Simulation summary

## ordered Ba0.5Sr0.5MgSi in P4mm, calculated at 300 K
r2SCAN meta-GGA results
wavenumber below which modes carry 50% of the heat in a polycrystal with 100 nm grains: 57 cm-1
wavenumber below which modes carry 90% of the heat in a polycrystal with 100 nm grains: 186 cm-1

## ZnSbF5 in C2/c
r2SCAN + SOC results
SOC-induced valence-band spin splitting: 0.00 meV
spin-splitting parameter α of the valence band: 0.00 eV Å
conduction-band spin splitting: 0.00 meV
spin-splitting parameter α of the conduction band: 0.00 eV Å

## FeCs2Cl5 in P21/c
r2SCAN+U+rVV10 results
ΔE_hull: 65 meV/atom
mass density: 3.08 g cm⁻³

## Sc4Pt2AgZn in R-3m, (11-20) surface, 9.3 Å film
r2SCAN meta-GGA results
E_surf: 1.28 J m-2

## GaNi5Fe2 (110) in Fmmm
PET-MAD, on structures that it relaxed and DFT didn't results
remark: on (110), with the saddle 0.14 eV below the gas
H2O dissociation barrier starting from the gas-phase molecule, with energies and relaxed structures from a machine-learned interatomic potential: 0.00 eV

## CrBaO4 in P21/c
r2SCAN meta-GGA results
energy separation ΔE to the next valence band: 0.00 eV

## C17H15BrO in C2
r2SCAN+rVV10 shifted to the HSE06 gap results
refractive index along c* at a wavelength of 589 nm: 1.73
refractive index along the b axis at 589 nm: 1.83
n_a(589 nm): 1.86

## Sn5Bi2S8 in P-3m1, mobile holes (h⁺)
HSE06 + SOC results
Seebeck coefficient at 900 K and a carrier concentration of 1e+18 cm⁻³: 67 μV/K
Seebeck coefficient at 900 K and a carrier concentration of 1e+19 cm⁻³: 73 μV/K
Seebeck coefficient at 900 K and a carrier concentration of 1e+20 cm⁻³: 107 μV/K
Seebeck coefficient at 900 K and a carrier concentration of 1e+21 cm⁻³: 54 μV/K

## Pd2MgY2 in Immm
r2SCAN meta-GGA results
spectral width of the hyperbolic regime: 0.00 eV
interband ε_2 averaged over 800–2500 nm: 36

## ordered Ba1.5Sr0.5ZnWO6 in R3m
r2SCAN meta-GGA results
bulk modulus: 145 GPa

## Na2Sb4O7 in C2/c, calculated at 300 K
r2SCAN meta-GGA results
median mean free path of heat-carrying phonons: 16 nm
median group speed of heat-conducting phonon modes: 1.8 km s⁻¹
median lifetime of heat-carrying phonons: 10 ps

## InPt5P in P4/mmm
DFT (PBEsol) results
softest optical mode frequency at q = 0 (negative if unstable): 59.75 cm-1